First-principles data

Task: estimate the r²SCAN result for TbFe2Al (P-3m1, trigonal) (remark: 4f moments left out).
Answer: total spin moment 4.33 μB per formula unit

Task: estimate the r²SCAN result for Lu7Pd2Te2 (Imm2).
Answer: total spin moment 0.00 μB per formula unit